We ran r2SCAN on tetragonal Nb₃P (101) (I4̄, No. 82) (outermost layer half a plane of Nb, subsurface NbP and, on the other side, outermost layer half a plane of Nb, subsurface P) and found that its mean E_surf is 2.35 J/m² and its mean tensile surface stress τ (in-plane average) is 1.8 N/m.
When PdPbF6 (R-3) is calculated with PBEsol, the lowest optical phonon frequency at Γ (imaginary shown as negative) is 87.41 cm^-1, the ⟨ε_∞⟩ is 3.940 and the direction-averaged n(0) is 1.985.
We ran r2SCAN+rVV10 on hexagonal Li₂O₂ (101̄0) (P6₃/mmc, No. 194) and found that its valence band maximum below the vacuum level is 3.60 eV.
When Y4Ru3In (P4/mmm) (on the lattice of Sc4Ru3In) is calculated with HSE12s, the computed band gap is 0.00 eV.
We ran r2SCAN on Cs2RbCdF5 (Immm) and found that its E(VB) − E(VB−1) is 0.08 eV.
We ran r2SCAN+rVV10 on a neutral Mn vacancy in Ba2MnTe3 (Pnma) (Mn-rich) and found that its unrelaxed defect formation energy is 2.90 eV and its net moment change is 5 μB.
We ran PBEsol on tetragonal Ga₃Al₃Ni₄Ta₂ (I4/mmm, No. 139) and found that its lowest optical phonon frequency at Γ (imaginary shown as negative) is 93.39 cm^-1.
We ran HSE06 on TlAcTe2 (R-3m) and found that its computed band gap is 1.71 eV.
We ran r2SCAN on the (100) surface of Ga4AsP3 (P-43m) (ending in half a plane of Ga over 2 P, from the bulk band edges) and found that its surface electron affinity χ is 3.45 eV.
We ran r2SCAN on ScNbIr2Bi2 (Pmn21) and found that its average Bader volume of Sc is 11.6 Å^3, its average Bader volume of Nb is 15.6 Å^3, its average Bader volume of Ir is 25.5 Å^3 and its average Bader volume of Bi is 25.7 Å^3.
When a neutral vacancy on the strontium sublattice (site 1 of 2) in rhombohedral InSr₂KBr₆ (R3, No. 146) (vs. pure elements, 30 atoms/cell) is calculated with r2SCAN, the formation enthalpy is 5.11 eV.
When Na5Co2S4Br (I4mm) (at 300 K) is calculated with r2SCAN, the upper cut-off frequency enclosing 50% of the integrated spectral thermal conductivity κ(ω) is 41 cm^-1 and the upper cut-off frequency enclosing 90% of the integrated spectral thermal conductivity κ(ω) is 131 cm^-1.
When a thulium atom occupying a lanthanum lattice site in trigonal La₂O₂Se (P3̄m1, No. 164) is calculated with HSE06 (remark: further charges may be stable; 4f levels left out), the (−/0) CTL above the VBM is 3.21 eV and the (−/0) CTL below the CBM is 0.17 eV.
When monoclinic DyTlSiS₄ (P2₁/m, No. 11) is calculated with r2SCAN+rVV10, the mean atomic volume is 23.9 Å³ per atom.
When monoclinic Cu₂S (P2₁, No. 4) is calculated with r2SCAN, the computed band gap is 0.00 eV. In experiments on Cu2S (γ), the band gap is 1.26 eV (80 K, indirect, converted from CdS, transmission and reflection).
We ran r2SCAN on wolframite-type NbGaO₄ and found that its O a-axis RMS displacement at 298 K is 0.071 angstrom, its RMS atomic displacement (O, b axis, 298 K) is 0.073 angstrom and its √⟨u_c²⟩ of O at 298 K is 0.070 angstrom.
When monoclinic CoAsO₄ (C2/m, No. 12) (under 6 GPa pressure) is calculated with G0W0+BSE, the lowest bright exciton energy is 2.694 eV.
We ran r2SCAN on MoRu5 (Cm) and found that its second-order elastic constant C11 is 606 GPa, its second-order elastic constant C12 is 195 GPa, its second-order elastic constant C13 is 200 GPa, its second-order elastic constant C22 is 558 GPa, its second-order elastic constant C23 is 204 GPa and its second-order elastic constant C33 is 568 GPa.
When the Mössbauer signal from 121Sb nuclei in monoclinic Pd₂ScYSb₂ (Pm, No. 6) is calculated with r2SCAN, the average isomer shift relative to InSb is 1.89 mm/s.
We ran WC on L10 PtCo ([100], [001] shear strain component = +1.12%) and found that its computed band gap is 0.00 eV. Experiment gives unstrained PtCo (phase not stated) a band gap of 0 eV (metallic, no gap).
When tetragonal VMg₄O₅ (I4/m, No. 87) (uud spin arrangement) is calculated with PBEsol+SOC, the computed band gap is 0.65 eV.
When Cr(C3H6O)2(SCN)2 (P-1) is calculated with r2SCAN+rVV10, the second-order elastic constant C44 is 4.4 GPa, the second-order elastic constant C55 is 4.1 GPa, the second-order elastic constant C66 is 7.1 GPa, the second-order elastic constant C14 is 2.3 GPa, the second-order elastic constant C15 is -2.9 GPa and the second-order elastic constant C16 is -2.6 GPa.
When orthorhombic IrFeO₄ (Cmmm, No. 65) is calculated with r2SCAN+U, the compression modulus is 225 GPa.
When a BeO(112̄0)/cubic GaN(110) junction is calculated with r2SCAN+rVV10, the work of separation is 0.69 J/m², the smallest cross-interface atomic separation is 1.64 angstrom and the interfacial dipole is 0.30 eV.
We ran r2SCAN on diffusion of the Cu_Ti-V_Ti complex in hcp Ti and found that its (0 0 1) in-plane migration barrier is 0.89 eV, its highest solute-jump saddle-point energy E_sp is 0.89 eV, its upper-bound migration barrier for 3D percolation is 1.09 eV, its activation energy for diffusion is 3.18 eV, its energy required to form a vacancy is 2.34 eV and its E_b(sol–vac) (attraction positive) is 0.06 eV. Measurements on Ti (β, Im-3m) find an activation energy of diffusion of 60.2 kcal/mol (polycrystal, for Cu, 1233 to 1733 K, high-energy term of two-exponential fit).
When F-43m CuBr(100) on I-42d ZnSiAs2(100), fit 3 is calculated with r2SCAN+rVV10 with HSE06 band edges (remark: not checked against measurements), the valence band offset E_v(CuBr) − E_v(ZnSiAs₂) is -0.16 eV and the conduction band offset E_c(CuBr) − E_c(ZnSiAs₂) is 0.33 eV.
When Sb3Se4 (P63/m) is calculated with r2SCAN, the formation energy from the elements is -0.07 eV/atom.
When CuNiF2 (R-3m) is calculated with r2SCAN+U+rVV10, the CIE L* is 63, the CIELAB a* is 5, the yellowness (b*) is -1 and the chroma (C*_ab) is 5.
We ran r2SCAN+U on Ba3Mn2ScO9 (P63/mmc) (at 600 K) and found that its upper cut-off frequency enclosing 50% of the integrated spectral thermal conductivity κ(ω) is 55 cm^-1 and its upper cut-off frequency enclosing 90% of the integrated spectral thermal conductivity κ(ω) is 198 cm^-1.
When CuV8O20 (P-1) is calculated with r2SCAN (remark: the magnetic order is undecided), the maximum on-site magnetic moment is 0.16 μB, the volume magnetization μ_0M is 0.03 T, the magnitude of the spin polarization at the Fermi level is 100 % and the energetic preference for ferromagnetism over the lowest-lying alternative ordering is 0.0 meV per magnetic atom.
When monoclinic Ga₂AgSi₂As₅ (P2₁, No. 4) is calculated with r2SCAN, the ρ is 5.02 g/cc, the energy above the convex hull of competing phases is 44 meV atom⁻¹ and the energy of cohesion is 3.42 eV/atom.
We ran r2SCAN on orthorhombic Mg₃ZnSeTeS₂ (Pmm2, No. 25) and found that its ⟨ε_∞⟩ is 4.720 and its direction-averaged n(0) is 2.173.